Calculated properties

* trigonal Pd12La2Si7 (P-3, No. 147): r2SCAN volume of the unit cell 339.4 Å³, number of formula units Z 1
* monoclinic BiInO4H2 (Cm, No. 8): r2SCAN+rVV10 unit cell volume 200.6 Å³, number of atoms in the cell 16, volume per atom 12.54 Å³
* double perovskite WCa3O6: r2SCANh unit cell volume 255.4 Å³, number of formula units Z 2
* orthorhombic Cu5Pt6W (Cmmm, No. 65): EAM (force field) (remark: doubtful: it relaxed to a cell whose proportions differ from the given one's by over 8%) volume of the unit cell 323.4 Å³, number of atoms in the cell 24
* triclinic USe2Br2 (P-1, No. 2): r2SCAN+rVV10 unit-cell volume 311.3 Å³, number of formula units Z 2, volume per atom 31.13 Å³
* ikunolite (Bi4S3): r2SCAN+rVV10 volume of the conventional unit cell (hexagonal axes) 598.3 Å³, number of atoms in the cell 21
* orthorhombic Na5SbS4Br2 (Amm2, No. 38): PBEsol volume of the unit cell 645.4 Å³, number of atoms in the cell 24
* monoclinic HoPm2Tl3Se6 (C2/m, No. 12): r2SCAN+rVV10 unit cell volume 704.2 Å³, number of atoms in the cell 24, volume per atom 29.34 Å³
* tetragonal SnScO (P4/nmm, No. 129): r2SCAN unit-cell volume (Z = 2) 105.1 Å³, volume per atom 17.51 Å³
* orthorhombic Bi2Ca (Cmcm, No. 63): PBEsol volume of the unit cell 358.0 Å³, number of atoms in the cell 12
* ZrB12 (Fm-3m): rev-vdW-DF2 volume of the conventional unit cell (Z = 4) 404.0 Å³
* ZnNiOS (P63mc): r2SCAN conventional cell volume (8 atoms) 109.4 Å³, volume per atom 13.68 Å³
* BaSnHgO2Cl2 (Cm): MACE-MPA-0 (machine-learned potential) cell volume (Z = 2) 338.2 Å³
* ZnHg3Se4 (Cm): Stillinger-Weber (force field) unit cell volume (16 atoms) 427.4 Å³, volume per atom 26.71 Å³
* rhombohedral TiHfSc3N5 (R3m, No. 160): PBEsol unit-cell volume (hexagonal axes) 323.1 Å³, number of formula units Z 3
* monoclinic PbMgSSe (C2/m, No. 12): SevenNet-l3i5 (machine-learned potential) unit-cell volume 382.6 Å³, number of atoms in the cell 16, volume per atom 23.91 Å³